Computed values

VZr$_4$N$_4$ (I4/m) by r2SCAN → unit cell volume 226.6 Å³, number of atoms in the cell 18, volume per atom 12.59 Å³
Co$_2$Sr$_3$O$_5$Br$_2$ (I4/mmm) by PBEsol → unit cell volume 384.6 Å³, number of formula units Z 2, volume per atom 16.03 Å³
CH$_2$P$_4$ (P1) by rev-vdW-DF2 → unit cell volume 128.3 Å³, number of formula units Z 1
In$_4$N$_2$PAs (Cm) by PET-OMAD-S (machine-learned potential) → unit cell volume (16 atoms) 330.4 Å³
Ga$_4$InAs$_5$ (R3m) by HSE06 → unit cell volume (hexagonal axes) 720.8 Å³, number of atoms in the cell 30
AlLiCs$_2$H$_6$ (Fm$\bar{3}$m) by PBEsol → unit cell volume (Z = 4) 570.4 Å³
CdS (R3m) by PBEsol → unit cell volume (hexagonal axes) 1173 Å³, number of formula units Z 24
D022 Al$_3$V by SCAN → unit cell volume 115.6 Å³, number of formula units Z 2, volume per atom 14.45 Å³